- Co3Pd3Ni (R3m): EAM (force field) cell volume V (hexagonal axes, 21 atoms) 271.6 Å³
- cubic Al2Mo3C (P4132): DFT (r2SCAN) cell volume V 321.8 Å³, number of atoms in the cell 24, volume per atom 13.41 Å³
- trigonal Al2S2Se (P-3m1): PBE+D3(BJ) cell volume V 110.1 Å³, number of formula units Z 1, volume per atom 22.03 Å³
- CuMg2AlSe4 (I-42m): DFT (r2SCAN) cell volume V 382.2 Å³, number of atoms in the cell 16
- tetragonal PdTa2 (I4/mcm): PET-MAD-S 1.6 (machine-learned potential) cell volume V (12 atoms) 208.1 Å³
- trigonal InGaSb2 (P3m1): DFT (LDA) cell volume V 121.3 Å³, number of formula units Z 1
- ZrWB4 (Immm): DFT (PBEsol) cell volume V (12 atoms) 111.1 Å³, volume per atom 9.257 Å³
- rhombohedral Ga3InSb3As (R3m): r2SCAN+rVV10 cell volume V (hexagonal axes) 680.4 Å³, number of atoms in the cell 24, volume per atom 28.35 Å³